DFT results

Formula  Symmetry  System  Functional  Remark  Adsorption energy ΔE_ads of NH₃ dissociated into neighboring fragments, calculated with r2SCAN [eV]
CrB-type ScSi  Cmcm  (010) surface  r2SCAN  on (010), next to Sc  -1.17